Simulation summary

amorphous Hf78Zr22 oxide by r2SCAN+rVV10 (remark: a learned potential made the glass; this method failed its lab check; its conductivities tend to be low) → Allen–Feldman thermal conductivity κ_AF at 300 K 0.876 W/(m·K), coefficient of thermal diffusivity at 300 K 0.343 mm²/s
rhombohedral Ag3AsO3 (space group R3c, No. 161) by GGA-PBEsol → hole eff. mass (directional harmonic avg.) 1.166 mₑ
LaPdSn2 (space group P21/m) by r²SCAN → electron occupation of the 5s subshell per tin atom 1.4, centre of gravity of the occupied Sn 5s states with respect to the Fermi energy -7.68 eV, electron occupation of the 5p subshell per tin atom 2.7, centre of gravity of the occupied Sn 5p states with respect to the Fermi energy -2.81 eV
monoclinic Pd5Si (space group C2/m, No. 12) by r²SCAN → V/N 14.6 Å³/atom
BaAs2F8 (space group C2/m) by r2SCAN+rVV10 and r2SCAN → electron Fröhlich coupling constant 7.83, α_h 10.9, average longitudinal optical (LO) phonon energy 36 meV
trigonal YCuZnAs2 (space group P3m1, No. 156) by r2SCAN shifted to the HSE06 gap → long-wavelength refractive index 3.88, ion-clamped dielectric constant 15.0, index of refraction n for 589 nm light 4.80, birefringence in the long-wavelength limit 0.106, refractive-index anisotropy at 589 nm 0.291, direct absorption edge (α = 1 μm⁻¹) 1.32 eV
K4NpO5 (space group P-1) by r2SCAN+U → enthalpy of formation -2.35 eV atom⁻¹
Ca6Ir2Ag (space group Immm) by r²SCAN → ε_2^inter(0.5 eV) 55, ε_2^inter(0.75 eV) 39, ε_2^inter(1 eV) 28, ε_2^inter(1.25 eV) 22, ε_2^inter(1.5 eV) 19, ε_2^inter(2 eV) 13
trigonal BeScON (space group P3m1, No. 156) by r²SCAN → bulk modulus 196 GPa
orthorhombic LaY2Mg3Pt3 (space group Amm2, No. 38) by r²SCAN → unscreened plasma frequency 3.02 eV, rms band velocity at the Fermi level 3.32 ×10⁵ m/s, ρλ 19.7 ×10⁻¹⁶ Ω m², lowest Drude plasma frequency 2.37 eV, maximum plasma frequency 3.91 eV, ρλ along the most favorable axis 11.7 ×10⁻¹⁶ Ω m²
La2In5Sn (space group Pbam) by r²SCAN → La 5d projected DOS at the Fermi level (states/eV per La atom) 0.44, La 4f projected DOS at the Fermi level (states/eV per La atom) 0.11, In 5s projected DOS at the Fermi level (states/eV per In atom) 0.068, In 5p projected DOS at the Fermi level (states/eV per In atom) 0.25, Sn 5s projected DOS at the Fermi level (states/eV per Sn atom) 0.065, Sn 5p projected DOS at the Fermi level (states/eV per Sn atom) 0.27
orthorhombic LiCuZn2 (space group Immm, No. 71) by GGA-PBEsol → polycrystalline transverse sound velocity 2.374 km/s, elastic-constant Debye temperature T_D 340.3 K
cubic CaZnAl (space group F-43m, No. 216) by PET-MAD-S 1.6 (machine-learned potential) → C11 66.46 GPa, C12 24.25 GPa, C44 -1.19 GPa
tetragonal SrPd4SnP2 (space group P4/mmm, No. 123) by r²SCAN → elastic constant C11 173 GPa, elastic constant C12 76.9 GPa, elastic constant C13 98.3 GPa, elastic constant C33 166 GPa, elastic constant C44 52.1 GPa, elastic constant C66 13.3 GPa
KLiPuBr6 (space group P-31c) by r2SCAN+rVV10 shifted to the HSE06 gap → long-wavelength refractive index 1.84, ion-clamped dielectric constant 3.40, index of refraction n for 589 nm light 1.95, birefringence in the long-wavelength limit 0.066, refractive-index anisotropy at 589 nm 0.132, direct absorption edge (α = 1 μm⁻¹) 2.32 eV
monoclinic CuMgV2O7 (space group P2/c, No. 13) by r2SCAN+U → theoretical E_g (direct) 2.09 eV